CsBeCrSe3 (space group Cmcm) by r2SCAN+rVV10 shifted to the HSE06 gap → long-wavelength index of refraction 2.56, electronic contribution to the dielectric constant 6.57, real refractive index (589 nm) 2.84, optical anisotropy Δn in the long-wavelength limit 0.319, optical birefringence at 589 nm 0.451, direct optical absorption onset E_onset at 1 μm⁻¹ 1.79 eV
HgReO4 (mercury rhenium oxide) (space group P2_1/c) by r2SCAN+rVV10 → E_hull 0.0 meV/atom, cohesive energy 4.78 eV/atom, ρ 7.62 g cm⁻³, formation energy E_f calculated with spin–orbit coupling (SOC) -1.408 eV/atom; vs measured: HgReO4 (phase not stated): density 7.23 g/cm³
CsCaUI6 (space group P-31c) by r2SCAN+U → principal EFG component Vzz at the Cs site -2.22 ×10²¹ V/m², Cs-site field-gradient asymmetry parameter 0.00, absolute value of eQV_zz/h at the cesium nucleus 0.184 MHz, highest ν_NQR(Cs) 0.039 MHz, principal EFG component Vzz at the Ca site -0.177 ×10²¹ V/m², Ca-site field-gradient asymmetry parameter 0.00
Ba4Ti11O26 (barium titanium oxide) (space group P1), Ba_Ti–Ti_Ba double antisite, charge: 0 by DFT (r2SCAN) (remark: ends as another defect, in which an exchanged atom lies far from the site that it was given) → formation energy of a close antisite pair 2.16 eV
AsB3GaN3 (space group P3m1) by HSE12s → C44 144.1 GPa, polycrystalline Poisson's ratio ν (Hill average) 0.249, Vickers hardness (empirical model) 21.58 GPa, longitudinal acoustic velocity (polycrystalline average) 9.200 km s⁻¹, isotropic aggregate VS 5.319 km s⁻¹, Debye temperature from elastic constants 845.0 K
AgBr6CuHgZn (space group C2) by r2SCAN+rVV10 → bulk modulus K 26 GPa
C5H3Ag2N2O5V (space group P-1) by r2SCAN+rVV10 shifted to the HSE06 gap → direct optical absorption onset E_onset at 1 μm⁻¹ 3.10 eV, calculated excess of the optical onset over the energy gap 0.16 eV, direct optical absorption onset E_onset at 10 μm⁻¹ 3.48 eV, direct absorption coefficient at 589 nm 0.00 per μm, ideal PCE at 0.5 μm absorber thickness (direct transitions only) 3.8 %
lonsdaleite Si, biaxially strained by +0.75% in the (0001) plane by DFT (LDA) → strain energy Es 1.571 meV/atom, average of the two in-plane principal stresses (tension taken as positive) 1.704 GPa
C14H19N2O2 (space group Cc) by r2SCAN+rVV10 → mean atoms-in-molecules (AIM) charge on C 0.16 e, mean atoms-in-molecules (AIM) charge on H 0.07 e, mean atoms-in-molecules (AIM) charge on O -0.92 e, mean atoms-in-molecules (AIM) charge on N -0.83 e
MgMoN2 (space group P63/mmc), Nb on Mo's site by r2SCAN with HSE06 band edges → (0/-) defect level above the top of the valence band 0.03 eV, (0/-) defect level below the bottom of the conduction band 1.22 eV
intermetallic Ta5Mo4 (space group I4/mmm) by hybrid DFT (HSE06) → DOS within ~0.2 eV of EF 0.566 states/eV per atom
BaMoS4 (barium molybdenum sulfide) (space group I4_1/a), biaxially strained by +0.8% in the (001) plane by PET-OMat-S (machine-learned potential) → strain energy Es 0.458 meV/atom, average of the two in-plane principal stresses (tension taken as positive) 0.305 GPa
intermetallic TaNi6Cd (space group P4/mmm) by DFT (PBEsol) (remark: without LO-TO splitting) → top zone-centre optical mode 261 1/cm
MgTi3S6 (magnesium titanium sulfide) (space group P-3m1) by DFT (r2SCAN) → MFA critical temperature Tc 547 K, paramagnetic Curie–Weiss temperature 547 K
As2CuMn2O2Sr2 (space group I-4m2) by DFT (r2SCAN) → nearest-neighbour bond length d(Mn–O) 2.03 Å, nearest-neighbour bond length d(Cu–As) 2.51 Å, nearest-neighbour bond length d(Mn–As) 2.51 Å, nearest-neighbour bond length d(Sr–O) 2.63 Å
IO6Rb2Y (space group R-3m) by DFT (r2SCAN) → nearest-neighbour bond length d(I–O) 1.88 Å, nearest-neighbour bond length d(Y–O) 2.20 Å, nearest-neighbour bond length d(Rb–O) 2.81 Å